Calculated properties

K3AuGe4 [Pmmn] by r2SCAN -> single-crystal elastic constant C11 34.3 GPa, single-crystal elastic constant C12 13.5 GPa, single-crystal elastic constant C13 8.2 GPa, single-crystal elastic constant C22 27.7 GPa, single-crystal elastic constant C23 9.9 GPa, single-crystal elastic constant C33 87.2 GPa
Hf2Se3 [P2_1/m] by r2SCAN -> single-crystal elastic constant C44 51.5 GPa, single-crystal elastic constant C55 43.0 GPa, single-crystal elastic constant C66 33.9 GPa, single-crystal elastic constant C15 -0.5 GPa, single-crystal elastic constant C25 11.7 GPa, single-crystal elastic constant C35 18.5 GPa
C24H28N2 [P-1] by r²SCAN+rVV10 -> single-crystal elastic constant C24 1.6 GPa, single-crystal elastic constant C25 1.0 GPa, single-crystal elastic constant C26 -1.4 GPa, single-crystal elastic constant C34 -1.7 GPa, single-crystal elastic constant C35 -2.6 GPa, single-crystal elastic constant C36 0.6 GPa
CsUO2(SeO3)Cl [P21/c] by r2SCAN -> single-crystal elastic constant C11 77.9 GPa, single-crystal elastic constant C12 7.7 GPa, single-crystal elastic constant C13 5.5 GPa, single-crystal elastic constant C22 22.8 GPa, single-crystal elastic constant C23 10.9 GPa, single-crystal elastic constant C33 12.6 GPa
AlW2MoO8 [P2/c] by r²SCAN+U -> single-crystal elastic constant C46 0.7 GPa
NASICON-type Na4Fe2(PO4)3 by r²SCAN+U -> single-crystal elastic constant C11 196 GPa, single-crystal elastic constant C12 82.3 GPa, single-crystal elastic constant C13 60.0 GPa, single-crystal elastic constant C33 128 GPa, single-crystal elastic constant C44 45.4 GPa, single-crystal elastic constant C14 0.5 GPa
SrPdAu11 [C2/m] by r2SCAN -> single-crystal elastic constant C44 42.7 GPa, single-crystal elastic constant C55 28.1 GPa, single-crystal elastic constant C66 20.9 GPa, single-crystal elastic constant C15 -1.4 GPa, single-crystal elastic constant C25 -7.5 GPa, single-crystal elastic constant C35 -2.9 GPa
In2IrO6 [Pnnm] by r2SCAN -> single-crystal elastic constant C44 60.8 GPa, single-crystal elastic constant C55 43.8 GPa, single-crystal elastic constant C66 47.8 GPa
CsZnAlAs2 [Cmme] by r²SCAN+rVV10 -> single-crystal elastic constant C11 46.4 GPa, single-crystal elastic constant C12 13.0 GPa, single-crystal elastic constant C13 12.4 GPa, single-crystal elastic constant C22 37.9 GPa, single-crystal elastic constant C23 17.1 GPa, single-crystal elastic constant C33 56.9 GPa
Mg8GaAl2 [Immm] by r2SCAN -> single-crystal elastic constant C11 90.5 GPa, single-crystal elastic constant C12 34.2 GPa, single-crystal elastic constant C13 13.8 GPa, single-crystal elastic constant C22 66.3 GPa, single-crystal elastic constant C23 47.7 GPa, single-crystal elastic constant C33 77.7 GPa
La5Nb2O12 [C2/m] by r2SCAN -> single-crystal elastic constant C46 5.9 GPa
sodium chlorate [P2_13] by r2SCAN -> single-crystal elastic constant C11 58.6 GPa, single-crystal elastic constant C12 16.6 GPa, single-crystal elastic constant C44 12.9 GPa; vs experiment: C11 49.2 GPa (cubic, single crystal, 298 K), C12 14.1 GPa (single crystal, 293 K, ultrasonic), C44 11.6 GPa (cubic, single crystal, 298 K)
Ba2MgP2 [Ibam] by r²SCAN+rVV10 -> single-crystal elastic constant C44 15.5 GPa, single-crystal elastic constant C55 21.1 GPa, single-crystal elastic constant C66 18.9 GPa
thallium triiodide [Pnma] by r²SCAN+rVV10 -> single-crystal elastic constant C44 3.9 GPa, single-crystal elastic constant C55 11.7 GPa, single-crystal elastic constant C66 8.0 GPa
LiCa3Si2N5 [C2/c] by r2SCAN -> single-crystal elastic constant C44 44.0 GPa, single-crystal elastic constant C55 61.9 GPa, single-crystal elastic constant C66 89.7 GPa, single-crystal elastic constant C15 -17.3 GPa, single-crystal elastic constant C25 13.3 GPa, single-crystal elastic constant C35 -18.2 GPa
bismuth(III) selenide [C2/m] by r²SCAN+rVV10 -> single-crystal elastic constant C44 32.1 GPa, single-crystal elastic constant C55 11.7 GPa, single-crystal elastic constant C66 0.3 GPa, single-crystal elastic constant C15 -7.8 GPa, single-crystal elastic constant C25 4.7 GPa, single-crystal elastic constant C35 -4.1 GPa
PbMgF6 [R-3] by r2SCAN -> single-crystal elastic constant C11 48.7 GPa, single-crystal elastic constant C12 -9.4 GPa, single-crystal elastic constant C13 23.5 GPa, single-crystal elastic constant C33 78.2 GPa, single-crystal elastic constant C44 44.1 GPa, single-crystal elastic constant C14 -20.0 GPa
Ru2CrAl [P4/mmm] by r2SCAN -> single-crystal elastic constant C11 410 GPa, single-crystal elastic constant C12 148 GPa, single-crystal elastic constant C13 152 GPa, single-crystal elastic constant C33 389 GPa, single-crystal elastic constant C44 161 GPa, single-crystal elastic constant C66 151 GPa
V3Fe2Ga2 [R-3m] by r2SCAN -> single-crystal elastic constant C11 269 GPa, single-crystal elastic constant C12 75.6 GPa, single-crystal elastic constant C13 44.7 GPa, single-crystal elastic constant C33 282 GPa, single-crystal elastic constant C44 53.0 GPa, single-crystal elastic constant C14 35.6 GPa
ZrPdCuAl [P63mc] by r2SCAN -> single-crystal elastic constant C11 228 GPa, single-crystal elastic constant C12 113 GPa, single-crystal elastic constant C13 92.6 GPa, single-crystal elastic constant C33 255 GPa, single-crystal elastic constant C44 52.8 GPa
Sc5BSe4 [I4/m] by r2SCAN -> single-crystal elastic constant C16 6.0 GPa
Ca5Al2Ge2N8 [Pbcn] by r2SCAN -> single-crystal elastic constant C44 74.6 GPa, single-crystal elastic constant C55 63.1 GPa, single-crystal elastic constant C66 82.0 GPa
Sr4Pt3Ga [Pmm2] by r2SCAN -> single-crystal elastic constant C11 67.0 GPa, single-crystal elastic constant C12 33.5 GPa, single-crystal elastic constant C13 33.4 GPa, single-crystal elastic constant C22 80.0 GPa, single-crystal elastic constant C23 36.2 GPa, single-crystal elastic constant C33 68.0 GPa
Sr3CaO4 [Pm-3m] by r2SCAN -> single-crystal elastic constant C11 192 GPa, single-crystal elastic constant C12 51.0 GPa, single-crystal elastic constant C44 59.4 GPa
KMnP4O12 [C2/m] by r²SCAN+U (remark: elastically unstable) -> single-crystal elastic constant C11 106 GPa, single-crystal elastic constant C12 9.6 GPa, single-crystal elastic constant C13 29.3 GPa, single-crystal elastic constant C22 101 GPa, single-crystal elastic constant C23 27.4 GPa, single-crystal elastic constant C33 74.6 GPa
yttrium oxybromide [P4/nmm] by r²SCAN+rVV10 -> single-crystal elastic constant C11 154 GPa, single-crystal elastic constant C12 37.5 GPa, single-crystal elastic constant C13 20.1 GPa, single-crystal elastic constant C33 27.8 GPa, single-crystal elastic constant C44 19.0 GPa, single-crystal elastic constant C66 56.4 GPa
ZnGaAsS [R3m] by r2SCAN -> single-crystal elastic constant C11 140 GPa, single-crystal elastic constant C12 45.4 GPa, single-crystal elastic constant C13 36.6 GPa, single-crystal elastic constant C33 149 GPa, single-crystal elastic constant C44 35.8 GPa, single-crystal elastic constant C14 -12.8 GPa
AgAlSeS [Cc] by r2SCAN -> single-crystal elastic constant C44 23.7 GPa, single-crystal elastic constant C55 23.7 GPa, single-crystal elastic constant C66 14.5 GPa, single-crystal elastic constant C15 -4.8 GPa, single-crystal elastic constant C25 1.0 GPa, single-crystal elastic constant C35 -2.8 GPa
Sc8CN3S3 [R-3m] by r2SCAN -> single-crystal elastic constant C11 268 GPa, single-crystal elastic constant C12 73.0 GPa, single-crystal elastic constant C13 70.3 GPa, single-crystal elastic constant C33 233 GPa, single-crystal elastic constant C44 95.7 GPa, single-crystal elastic constant C14 -8.3 GPa
NaMnCl3 [R-3] by r²SCAN+U -> single-crystal elastic constant C15 2.7 GPa
Y4AsTe2S [P2/m] by r²SCAN+rVV10 -> single-crystal elastic constant C46 24.2 GPa
LaNiAs2 [Cmcm] by r2SCAN -> single-crystal elastic constant C44 28.4 GPa, single-crystal elastic constant C55 27.1 GPa, single-crystal elastic constant C66 65.9 GPa